Simulation summary

* Ba5Pt2O9 in P321, oxygen self-interstitial, optimal growth conditions for forming the defect: r²SCAN with HSE06 band edges (remark: further charges may be stable) formation energy at the VBM for charge state 0 1.58 eV, formation energy at the VBM for charge state -1 3.04 eV, formation energy at the VBM for charge state -2 4.50 eV